Computed values

Nd on Pd's site in Sr2ZnPdO5 (space group Cmc21) was studied in r2SCAN with HSE06 band edges (remark: further charges may be stable), where its unpaired electrons outside 4f shells (charge 0) equals 1 and its unpaired electrons outside 4f shells (charge -1) equals 0.00.
Yttrium-site samarium (Sm_Y) in Al3N4Y (space group Cm) was studied in r2SCAN with HSE06 band edges, where its unpaired electrons outside 4f shells (charge +1) equals 1 and its unpaired electrons outside 4f shells (charge 0) equals 0.00.
Calcium-site dysprosium (Dy_Ca) in AsCa3Cl3 (space group Pm-3m) was studied in r2SCAN+rVV10 with HSE06 band edges (remark: further charges may be stable), where its unpaired electrons outside 4f shells (charge +1) equals 0.00 and its unpaired electrons outside 4f shells (charge 0) equals 1.